{"formula": "LiHo3Ge2O8F2", "sg": "C2/c", "xc": "r²SCAN", "lattice vibrational entropy at 50 K [J/(mol K)]": 24, "lattice vibrational entropy at 100 K [J/(mol K)]": 88, "lattice vibrational entropy at 200 K [J/(mol K)]": 222, "lattice vibrational entropy at 298 K [J/(mol K)]": 334, "lattice vibrational entropy at 600 K [J/(mol K)]": 574, "lattice vibrational entropy at 1000 K [J/(mol K)]": 770}
{"formula": "BaAl2Cl8", "sg": "P2/c", "xc": "r2SCAN+rVV10", "lattice vibrational entropy at 50 K [J/(mol K)]": 79, "lattice vibrational entropy at 100 K [J/(mol K)]": 175, "lattice vibrational entropy at 200 K [J/(mol K)]": 312, "lattice vibrational entropy at 298 K [J/(mol K)]": 407, "lattice vibrational entropy at 600 K [J/(mol K)]": 587, "lattice vibrational entropy at 1000 K [J/(mol K)]": 725}
{"formula": "TlBF4", "sg": "Pnma", "xc": "r²SCAN", "lattice vibrational entropy at 50 K [J/(mol K)]": 46.8, "lattice vibrational entropy at 100 K [J/(mol K)]": 91.2, "lattice vibrational entropy at 200 K [J/(mol K)]": 148.2, "lattice vibrational entropy at 298 K [J/(mol K)]": 189.0, "lattice vibrational entropy at 600 K [J/(mol K)]": 274.2, "lattice vibrational entropy at 1000 K [J/(mol K)]": 345.6}
{"formula": "Rb3NpO4(OH)2·3H2O", "sg": "C2/c", "xc": "r²SCAN", "lattice vibrational entropy at 50 K [J/(mol K)]": 67, "lattice vibrational entropy at 100 K [J/(mol K)]": 166, "lattice vibrational entropy at 200 K [J/(mol K)]": 321, "lattice vibrational entropy at 298 K [J/(mol K)]": 439, "lattice vibrational entropy at 600 K [J/(mol K)]": 691, "lattice vibrational entropy at 1000 K [J/(mol K)]": 907}
{"formula": "Na5PaS5", "sg": "C2/m", "xc": "r²SCAN", "lattice vibrational entropy at 50 K [J/(mol K)]": 32, "lattice vibrational entropy at 100 K [J/(mol K)]": 114, "lattice vibrational entropy at 200 K [J/(mol K)]": 257, "lattice vibrational entropy at 298 K [J/(mol K)]": 355, "lattice vibrational entropy at 600 K [J/(mol K)]": 540, "lattice vibrational entropy at 1000 K [J/(mol K)]": 679}
{"formula": "BaYCuTe2Se", "sg": "Cmcm", "xc": "r2SCAN+rVV10", "lattice vibrational entropy at 50 K [J/(mol K)]": 40.8, "lattice vibrational entropy at 100 K [J/(mol K)]": 109.2, "lattice vibrational entropy at 200 K [J/(mol K)]": 201.0, "lattice vibrational entropy at 298 K [J/(mol K)]": 258.0, "lattice vibrational entropy at 600 K [J/(mol K)]": 361.2, "lattice vibrational entropy at 1000 K [J/(mol K)]": 437.4}
{"formula": "Sc2CuAl3", "sg": "R-3m", "xc": "r²SCAN", "lattice vibrational entropy at 50 K [J/(mol K)]": 7.2, "lattice vibrational entropy at 100 K [J/(mol K)]": 39.0, "lattice vibrational entropy at 200 K [J/(mol K)]": 107.4, "lattice vibrational entropy at 298 K [J/(mol K)]": 159.0, "lattice vibrational entropy at 600 K [J/(mol K)]": 258.0, "lattice vibrational entropy at 1000 K [J/(mol K)]": 333.0}
{"formula": "Sr2BiRuO6", "sg": "P2_1/c", "xc": "r²SCAN", "lattice vibrational entropy at 50 K [J/(mol K)]": 27, "lattice vibrational entropy at 100 K [J/(mol K)]": 82, "lattice vibrational entropy at 200 K [J/(mol K)]": 183, "lattice vibrational entropy at 298 K [J/(mol K)]": 262, "lattice vibrational entropy at 600 K [J/(mol K)]": 421, "lattice vibrational entropy at 1000 K [J/(mol K)]": 545}
{"formula": "CuTaS3", "sg": "Pnma", "xc": "r²SCAN", "lattice vibrational entropy at 50 K [J/(mol K)]": 14.5, "lattice vibrational entropy at 100 K [J/(mol K)]": 44.0, "lattice vibrational entropy at 200 K [J/(mol K)]": 100.0, "lattice vibrational entropy at 298 K [J/(mol K)]": 142.0, "lattice vibrational entropy at 600 K [J/(mol K)]": 224.0, "lattice vibrational entropy at 1000 K [J/(mol K)]": 286.5}
{"formula": "AgGaSnSe4", "sg": "I-4", "xc": "r2SCAN+rVV10", "lattice vibrational entropy at 50 K [J/(mol K)]": 51.1, "lattice vibrational entropy at 100 K [J/(mol K)]": 118.3, "lattice vibrational entropy at 200 K [J/(mol K)]": 217.7, "lattice vibrational entropy at 298 K [J/(mol K)]": 282.1, "lattice vibrational entropy at 600 K [J/(mol K)]": 401.1, "lattice vibrational entropy at 1000 K [J/(mol K)]": 490.0}
{"formula": "orthorhombic Fe2Mo3O12", "xc": "r2SCAN+U", "lattice vibrational entropy at 50 K [J/(mol K)]": 36, "lattice vibrational entropy at 100 K [J/(mol K)]": 107, "lattice vibrational entropy at 200 K [J/(mol K)]": 252, "lattice vibrational entropy at 298 K [J/(mol K)]": 366, "lattice vibrational entropy at 600 K [J/(mol K)]": 612, "lattice vibrational entropy at 1000 K [J/(mol K)]": 816}
{"formula": "CeRu4As12", "sg": "Im-3", "xc": "r²SCAN", "lattice vibrational entropy at 50 K [J/(mol K)]": 37, "lattice vibrational entropy at 100 K [J/(mol K)]": 146, "lattice vibrational entropy at 200 K [J/(mol K)]": 360, "lattice vibrational entropy at 298 K [J/(mol K)]": 512, "lattice vibrational entropy at 600 K [J/(mol K)]": 796, "lattice vibrational entropy at 1000 K [J/(mol K)]": 1010}
{"formula": "NaErSe2", "sg": "R-3m", "xc": "r²SCAN", "lattice vibrational entropy at 50 K [J/(mol K)]": 18.8, "lattice vibrational entropy at 100 K [J/(mol K)]": 58.4, "lattice vibrational entropy at 200 K [J/(mol K)]": 116.8, "lattice vibrational entropy at 298 K [J/(mol K)]": 154.8, "lattice vibrational entropy at 600 K [J/(mol K)]": 223.2, "lattice vibrational entropy at 1000 K [J/(mol K)]": 274.0}
{"formula": "SrRuO3", "sg": "C2/m", "xc": "r²SCAN", "lattice vibrational entropy at 50 K [J/(mol K)]": 5.5, "lattice vibrational entropy at 100 K [J/(mol K)]": 22.0, "lattice vibrational entropy at 200 K [J/(mol K)]": 61.0, "lattice vibrational entropy at 298 K [J/(mol K)]": 95.0, "lattice vibrational entropy at 600 K [J/(mol K)]": 170.5, "lattice vibrational entropy at 1000 K [J/(mol K)]": 231.5}
{"formula": "Mg5TeSe4", "sg": "I-4m2", "xc": "r2SCAN+rVV10", "lattice vibrational entropy at 50 K [J/(mol K)]": 45, "lattice vibrational entropy at 100 K [J/(mol K)]": 120, "lattice vibrational entropy at 200 K [J/(mol K)]": 244, "lattice vibrational entropy at 298 K [J/(mol K)]": 333, "lattice vibrational entropy at 600 K [J/(mol K)]": 500, "lattice vibrational entropy at 1000 K [J/(mol K)]": 625}
{"formula": "Ag2Sc2TiS6", "sg": "P-31m", "xc": "r²SCAN", "lattice vibrational entropy at 50 K [J/(mol K)]": 50, "lattice vibrational entropy at 100 K [J/(mol K)]": 124, "lattice vibrational entropy at 200 K [J/(mol K)]": 257, "lattice vibrational entropy at 298 K [J/(mol K)]": 354, "lattice vibrational entropy at 600 K [J/(mol K)]": 537, "lattice vibrational entropy at 1000 K [J/(mol K)]": 674}